Calculated properties

* B<sub>0.69</sub>Al<sub>0.26</sub>Si<sub>0.05</sub>O<sub>1.15</sub>N<sub>0.25</sub> glass: r2SCAN with HSE06's shift (remark: a learned potential made the glass) theoretical Tauc gap 5.936 eV, index of refraction at 633 nm 1.580
* LiNbO3-type ZnSnO3 (space group R3c): r²SCAN rms deviation of oxygen atoms from their equilibrium positions along one axis at 0 K 5.4 pm, rms deviation of oxygen atoms from their equilibrium positions along one axis at 300 K 7.5 pm, rms deviation of zinc atoms from their equilibrium positions along one axis at 0 K 4.2 pm, rms deviation of zinc atoms from their equilibrium positions along one axis at 300 K 8.0 pm, rms deviation of tin atoms from their equilibrium positions along one axis at 0 K 2.9 pm, rms deviation of tin atoms from their equilibrium positions along one axis at 300 K 5.5 pm
* SrCaPdNiAs<sub>4</sub> (space group P1, no. 1), uniaxially strained by +0.5% along [100]: GGA-PBEsol mean density of states in a window of roughly ±0.4 eV centred on E<sub>F</sub> 0.373 states/eV per atom, total energy per atom referenced to zero strain 0.089 meV per atom, σ (uniaxial, tension positive) 0.344 GPa
* SiO<sub>2</sub>-P<sub>2</sub>O<sub>5</sub>-B<sub>2</sub>O<sub>3</sub> glass (molar ratio 86.4:9.1:4.5): r2SCAN with HSE06's shift (remark: a learned potential made the glass) theoretical Tauc gap 7.661 eV, index of refraction at 633 nm 1.473
* Sc<sub>2</sub>Si<sub>9</sub>B<sub>36</sub>C(20-1) surface (space group Cm, no. 8), terminated by 2 Sc over Si, from the bulk band edges: HSE surface ionization potential (IP) 5.25 eV
* NiMn2O8 (space group P-3), at 300 K: r2SCAN+U+rVV10 median velocity of phonons carrying heat along the best-conducting direction 2.2 km/s, τ<sub>median</sub> of heat carriers along the axis of largest κ 6.2 ps
* NaTaOCl4 (space group C2/m), sheet, 2 layers: r2SCAN+rVV10 (remark: doubtful: the cells may differ in a second way, such as a distortion that only some of them made, so their differences needn't come from the stated change) cleavage energy E<sub>cl</sub> 0.12 J/m²
* Sr<sub>2</sub>AgZn<sub>6</sub>Al (space group C2/m, no. 12): r²SCAN L* value 85, a* coordinate in CIELAB color space 0.00, CIELAB b* 2, chroma (C*<sub>ab</sub>) 2
* Tl3AsSe3 (space group R3m): r2SCAN+rVV10 specific heat at constant volume at 298 K 0.184 J g⁻¹ K⁻¹
* BiInS<sub>3</sub> (space group Ama2, no. 40): r2SCAN+SOC magnitude of the valence-band spin splitting 17 meV, conduction band spin-splitting energy 7 meV, CB spin-splitting coefficient α 0.32 eV Å
* cassiterite (SnO<sub>2</sub>), Zn–Sb complex (Zn<sub>Sn</sub>–Sb<sub>Sn</sub>): PBE0 trap level E<sub>t</sub> − E<sub>v</sub> (2+/+) 0.45 eV, trap level E<sub>t</sub> − E<sub>v</sub> (+/0) 0.87 eV, trap level E<sub>t</sub> − E<sub>v</sub> (0/-) 1.33 eV
* Na<sub>4</sub>LiCo<sub>3</sub>O<sub>8</sub> (space group C2/m, no. 12): r2SCAN+U E(VB) − E(VB−1) in the spin channel of the valence-band maximum 0.09 eV
* NiCuZn2 (space group Pmmn): r²SCAN ρλ product along the least favorable axis 10.9 ×10⁻¹⁶ Ω m²
* BaPt<sub>2</sub>P<sub>3</sub> (space group P2<sub>1</sub>/c, no. 14), Se-on-P substitution, Wyckoff position 4e at (0.07, 0.12, 0.57): HSE trap level E<sub>t</sub> − E<sub>v</sub> (+/0) 0.46 eV, trap depth E<sub>c</sub> − E<sub>t</sub> (+/0) 0.01 eV
* γ-BiB<sub>3</sub>O<sub>6</sub>: r2SCAN shifted to the HSE06 gap+SOC principal refractive index at 589 nm (3° from a) 2.02, refractive index at 589 nm for light polarized along b 2.02, refractive index at 589 nm nearly normal to the ab plane 2.08 [experimental value: BiB3O6 (C2): refractive index = 1.7854 (single crystal, middle principal value)]
* FeRu on amorphous SiO2: r2SCAN with HSE06 band edges (remark: a learned potential made the glass; doubtful) hole barrier height 4.827 eV